First-principles data

Crystal  Space group  Method  Electron effective mass for density of states calculations [mₑ]  Conduction-band effective DOS at 300 K [cm^-3]  Energy distance to the next-lowest conduction band with the same spin orientation [eV]  Effective hole mass [mₑ]  m*_DOS,h [mₑ]  Hole effective density of states (Nv) at 300 K [cm^-3]
UCuSr2S5  Cmc21  r2SCAN  8.0  5.7e+20  0.00  1.5  2.2  8.4e+19